DFT results

[r²SCAN] Fe3Sc2Sn [P6_3/mmc, hexagonal]: Vzz at the Sn nucleus = -5.57 ×10²¹ V/m², EFG asymmetry (Sn) = 0.00
[r2SCAN+rVV10] Ag2BaS2Se2Si [Fmm2, orthorhombic]: Vzz at the Si nucleus = -1.23 ×10²¹ V/m², EFG asymmetry (Si) = 0.15, Vzz at the Se nucleus = 21.9 ×10²¹ V/m², EFG asymmetry (Se) = 0.77, Vzz at the S nucleus = 9.34 ×10²¹ V/m², EFG asymmetry (S) = 0.83
[r²SCAN] Mg3In4Al [I4/mmm]: Vzz at the In nucleus = -3.92 ×10²¹ V/m², EFG asymmetry (In) = 0.50, absolute value of eQV_zz/h at the indium nucleus = 73.2 MHz, highest In NQR frequency = 11.9 MHz, Vzz at the Al nucleus = 0.34 ×10²¹ V/m², EFG asymmetry (Al) = 0.00
[r2SCAN+U] Cr4FeLiO8 [F-43m, cubic]: Vzz at the Li nucleus = 0.00 ×10²¹ V/m², Vzz at the Fe nucleus = -0.34 ×10²¹ V/m², EFG asymmetry (Fe) = 0.00, Vzz at the Cr nucleus = -1.13 ×10²¹ V/m², EFG asymmetry (Cr) = 0.60, absolute value of eQV_zz/h at the chromium nucleus = 4.10 MHz
[r²SCAN] ordered Zr2.5Ti0.5Au [P-4m2, tetragonal]: Vzz at the Ti nucleus = 0.79 ×10²¹ V/m², EFG asymmetry (Ti) = 0.00, absolute value of eQV_zz/h at the titanium nucleus = 4.70 MHz, highest Ti NQR frequency = 1.01 MHz
[r²SCAN] AgFLaSb [P4/nmm, tetragonal]: Vzz at the La nucleus = 8.81 ×10²¹ V/m², EFG asymmetry (La) = 0.00, absolute value of eQV_zz/h at the lanthanum nucleus = 43.9 MHz, highest La NQR frequency = 9.40 MHz, Vzz at the Ag nucleus = -1.19 ×10²¹ V/m², EFG asymmetry (Ag) = 0.00
[r2SCAN+rVV10] Ba2CaSe4Y [P2/m, monoclinic]: Vzz at the Ca nucleus = 0.62 ×10²¹ V/m², EFG asymmetry (Ca) = 0.15, absolute value of eQV_zz/h at the calcium nucleus = 0.609 MHz, highest Ca NQR frequency = 0.130 MHz, Vzz at the Y nucleus = 1.29 ×10²¹ V/m², EFG asymmetry (Y) = 0.70
[r2SCAN+rVV10] I2PdSe4Te2 [P-1, triclinic]: Vzz at the Te nucleus = -60.3 ×10²¹ V/m², EFG asymmetry (Te) = 0.33, Vzz at the I nucleus = 50.3 ×10²¹ V/m², EFG asymmetry (I) = 0.08, absolute value of eQV_zz/h at the iodine nucleus = 837 MHz, highest I NQR frequency = 251 MHz
[r²SCAN] Ga4Pd3Y2Zn [P-4m2, tetragonal]: Vzz at the Y nucleus = 4.52 ×10²¹ V/m², EFG asymmetry (Y) = 0.10, Vzz at the Zn nucleus = -0.69 ×10²¹ V/m², EFG asymmetry (Zn) = 0.00, absolute value of eQV_zz/h at the zinc nucleus = 2.05 MHz, highest Zn NQR frequency = 0.615 MHz
[r²SCAN] In2Mg6Rh [P-62m, hexagonal]: Vzz at the Rh nucleus = 1.18 ×10²¹ V/m², EFG asymmetry (Rh) = 0.00, Vzz at the In nucleus = 11.0 ×10²¹ V/m², EFG asymmetry (In) = 0.00, absolute value of eQV_zz/h at the indium nucleus = 205 MHz, highest In NQR frequency = 34.1 MHz
[r²SCAN] BaAgIrF6 [P312]: Vzz at the F nucleus = 13.5 ×10²¹ V/m², EFG asymmetry (F) = 0.31
[r²SCAN] KScP2O7 [P21/c]: Vzz at the K nucleus = -1.23 ×10²¹ V/m², EFG asymmetry (K) = 0.55, absolute value of eQV_zz/h at the potassium nucleus = 1.79 MHz, highest K NQR frequency = 0.939 MHz, Vzz at the Sc nucleus = 1.55 ×10²¹ V/m², EFG asymmetry (Sc) = 0.51
[r²SCAN] Co4MnZn2 [Cmmm, orthorhombic]: Vzz at the Mn nucleus = 0.37 ×10²¹ V/m², EFG asymmetry (Mn) = 0.12, absolute value of eQV_zz/h at the manganese nucleus = 2.98 MHz, highest Mn NQR frequency = 0.891 MHz, Vzz at the Zn nucleus = 1.78 ×10²¹ V/m², EFG asymmetry (Zn) = 0.20
[r²SCAN] Ba3Ga3Ge2 [Cmcm, orthorhombic]: Vzz at the Ge nucleus = -8.47 ×10²¹ V/m², EFG asymmetry (Ge) = 0.12, absolute value of eQV_zz/h at the germanium nucleus = 40.2 MHz, highest Ge NQR frequency = 6.68 MHz
[r2SCAN+rVV10] F18P2PbXe3 [C2/m, monoclinic]: Vzz at the Pb nucleus = 5.55 ×10²¹ V/m², EFG asymmetry (Pb) = 0.17
[r²SCAN] CaZnSn [Pnma]: Vzz at the Ca nucleus = 0.34 ×10²¹ V/m², EFG asymmetry (Ca) = 0.67, absolute value of eQV_zz/h at the calcium nucleus = 0.336 MHz, highest Ca NQR frequency = 0.069 MHz, Vzz at the Zn nucleus = 2.95 ×10²¹ V/m², EFG asymmetry (Zn) = 0.17
[r²SCAN] ClInO4Sb2 [P4/mmm, tetragonal]: Vzz at the Cl nucleus = 2.85 ×10²¹ V/m², EFG asymmetry (Cl) = 0.00, absolute value of eQV_zz/h at the chlorine nucleus = 5.64 MHz, highest Cl NQR frequency = 2.82 MHz
[r²SCAN] Pt5Rh4Ti4 [I4/m, tetragonal]: Vzz at the Ti nucleus = -0.88 ×10²¹ V/m², EFG asymmetry (Ti) = 0.73, absolute value of eQV_zz/h at the titanium nucleus = 5.28 MHz, highest Ti NQR frequency = 1.07 MHz, Vzz at the Rh nucleus = 3.47 ×10²¹ V/m², EFG asymmetry (Rh) = 0.83
[r2SCAN+U] Cu2MnO4 [I41/amd]: Vzz at the Cu nucleus = -15.0 ×10²¹ V/m², EFG asymmetry (Cu) = 0.17, absolute value of eQV_zz/h at the copper nucleus = 79.7 MHz, highest Cu NQR frequency = 40.0 MHz, Vzz at the Mn nucleus = -1.18 ×10²¹ V/m², EFG asymmetry (Mn) = 0.00
[r2SCAN+rVV10] Cs4SrH6 [R-3c]: Vzz at the Sr nucleus = 0.28 ×10²¹ V/m², EFG asymmetry (Sr) = 0.00, absolute value of eQV_zz/h at the strontium nucleus = 2.07 MHz, highest Sr NQR frequency = 0.345 MHz, Vzz at the H nucleus = 0.132 ×10²¹ V/m², EFG asymmetry (H) = 0.31
[r²SCAN] Ca3Fe2Ge4 [C2/m, monoclinic]: Vzz at the Fe nucleus = -3.33 ×10²¹ V/m², EFG asymmetry (Fe) = 0.57
[r²SCAN] CoMoTi2 [P4/mmm, tetragonal]: Vzz at the Ti nucleus = 1.32 ×10²¹ V/m², EFG asymmetry (Ti) = 0.00, absolute value of eQV_zz/h at the titanium nucleus = 7.86 MHz, highest Ti NQR frequency = 1.68 MHz, Vzz at the Mo nucleus = 3.83 ×10²¹ V/m², EFG asymmetry (Mo) = 0.00
[r²SCAN] GaO6SbZr [P4_2nm, tetragonal]: Vzz at the Ga nucleus = 1.63 ×10²¹ V/m², EFG asymmetry (Ga) = 0.95, absolute value of eQV_zz/h at the gallium nucleus = 6.73 MHz, highest Ga NQR frequency = 3.84 MHz, Vzz at the Zr nucleus = 7.82 ×10²¹ V/m², EFG asymmetry (Zr) = 0.30
[r2SCAN+rVV10] C10H12IN3O [P-1, triclinic]: Vzz at the O nucleus = -14.4 ×10²¹ V/m², EFG asymmetry (O) = 0.76, absolute value of eQV_zz/h at the oxygen nucleus = 8.89 MHz, highest O NQR frequency = 2.44 MHz, Vzz at the I nucleus = -4.21 ×10²¹ V/m², EFG asymmetry (I) = 0.45
[r2SCAN+U] CaO8Ti4 [C2/m, monoclinic]: Vzz at the Ca nucleus = -3.31 ×10²¹ V/m², EFG asymmetry (Ca) = 0.37, absolute value of eQV_zz/h at the calcium nucleus = 3.27 MHz, highest Ca NQR frequency = 0.690 MHz
[r²SCAN] Al12Ti [Im-3, cubic]: Vzz at the Ti nucleus = 0.00 ×10²¹ V/m², Vzz at the Al nucleus = -1.71 ×10²¹ V/m², EFG asymmetry (Al) = 0.47, absolute value of eQV_zz/h at the aluminum nucleus = 6.07 MHz, highest Al NQR frequency = 1.75 MHz
[r2SCAN+rVV10] C11H11ClN2O3 [P-1]: Vzz at the Cl nucleus = 37.7 ×10²¹ V/m², EFG asymmetry (Cl) = 0.01, absolute value of eQV_zz/h at the chlorine nucleus = 74.5 MHz, highest Cl NQR frequency = 37.2 MHz
[r²SCAN] MgRh2Bi2 [Pmmn]: Vzz at the Mg nucleus = 1.01 ×10²¹ V/m², EFG asymmetry (Mg) = 0.69, absolute value of eQV_zz/h at the magnesium nucleus = 4.88 MHz, highest Mg NQR frequency = 1.36 MHz
[r²SCAN] AuCoNbZn [P4mm, tetragonal]: Vzz at the Nb nucleus = 0.90 ×10²¹ V/m², EFG asymmetry (Nb) = 0.00, absolute value of eQV_zz/h at the niobium nucleus = 6.97 MHz, highest Nb NQR frequency = 1.16 MHz, EFG asymmetry (Co) = 0.00
[r²SCAN] Ag9Si2O8(NO3) [P1]: Vzz at the N nucleus = -1.56 ×10²¹ V/m², EFG asymmetry (N) = 0.02, absolute value of eQV_zz/h at the nitrogen nucleus = 0.771 MHz, highest N NQR frequency = 0.583 MHz
[r2SCAN+rVV10] Br8K3MgTl3 [R-3m, rhombohedral]: Vzz at the Mg nucleus = -0.014 ×10²¹ V/m², EFG asymmetry (Mg) = 0.00, absolute value of eQV_zz/h at the magnesium nucleus = 0.065 MHz, highest Mg NQR frequency = 0.020 MHz
[r²SCAN] SiTi5 [P-62m, hexagonal]: Vzz at the Si nucleus = -2.39 ×10²¹ V/m², EFG asymmetry (Si) = 0.00